Calculated properties

We ran HSE on V2Mn4GeSi (space group P4/mmm) and found that its unit cell volume is 90.05 Å³ and its number of formula units Z is 1.
We ran HSE on BaPb3Se4 (space group P4/mmm) and found that its unit cell volume is 249.5 Å³, its number of atoms in the cell is 8 and its volume per atom is 31.19 Å³.
We ran r²SCAN on CuTi4S8 (space group R-3m) and found that its cell volume (hexagonal axes) is 728.5 Å³ and its number of formula units Z is 3.
When La3CoSn (space group Pm-3m) is calculated with HSE, the cell volume is 147.0 Å³ and the number of formula units Z is 1.
We ran GGA-PBE on CsCl-type RbI (space group Pm-3m) and found that its cell volume (Z = 1) is 90.73 Å³.
We ran MS2 on InAl2BN4 (space group P-42m) and found that its cell volume V is 81.64 Å³, its number of atoms in the cell is 8 and its volume per atom is 10.20 Å³.
We ran r²SCAN on AcMnCuH6 (space group P-6m2) and found that its conventional cell volume is 87.03 Å³ and its number of formula units Z is 1.
We ran r²SCAN on V3CrMn4 (space group P4/mmm) and found that its conventional cell volume is 108.6 Å³ and its number of formula units Z is 1.
We ran GGA-PBEsol on BaPtSn (space group P-6m2) and found that its unit cell volume is 85.83 Å³ and its number of formula units Z is 1.
We ran r²SCAN on ZrAl3-type Pd3In and found that its cell volume V (16 atoms) is 255.5 Å³.
When K2Y2NpS6 (space group C2/m) is calculated with r2SCAN+rVV10, the unit-cell volume (22 atoms) is 612.0 Å³.
We ran rVV10 on VTe5 (space group Cmcm) and found that its volume of the unit cell is 778.5 Å³ and its number of formula units Z is 4.
We ran r²SCAN on Hg6ZnCdTe8 (space group P1) and found that its unit cell volume is 553.7 Å³ and its number of formula units Z is 1.
We ran HSE on Mg2AuCu3 (space group R-3m) and found that its unit-cell volume (hexagonal axes, Z = 3) is 282.0 Å³.
We ran r²SCAN on SrZn5Bi4 (space group P-3m1) and found that its cell volume V is 267.5 Å³ and its number of formula units Z is 1.
We ran r²SCAN on Mn3Cr2Fe3Co3Si5 (space group R3m) (remark: doubtful) and found that its unit-cell volume (hexagonal axes, 48 atoms) is 531.3 Å³ and its volume per atom is 11.07 Å³.
We ran revPBE+D3 on spinel ZnFe2O4 (space group Fd-3m) and found that its volume of the unit cell is 607.0 Å³ and its number of atoms in the cell is 56.
We ran GGA-PBEsol on Li3LaAg4 (space group Im-3m) and found that its unit-cell volume (Z = 2) is 314.7 Å³.
We ran DFT-LDA on rock-salt PbTe (space group Fm-3m) and found that its unit cell volume is 256.5 Å³, its number of atoms in the cell is 8 and its volume per atom is 32.06 Å³.
We ran DFT-LDA on Al4NP2Sb (space group P-4m2) and found that its unit cell volume (8 atoms) is 148.4 Å³.
We ran GGA-PBEsol on TiCr2Ga (space group Fm-3m) and found that its unit cell volume (Z = 4) is 214.6 Å³.
We ran PBE+U on SrCrB3O7 (space group Cmme) and found that its cell volume is 450.7 Å³ and its number of formula units Z is 4.
We ran r²SCAN on CuAlGeSiAs4 (space group I-4) and found that its unit cell volume (Z = 2) is 345.4 Å³.
When cubic BaZrO3 (space group Pm-3m) is calculated with PW91, the unit cell volume is 75.59 Å³ and the number of atoms in the cell is 5.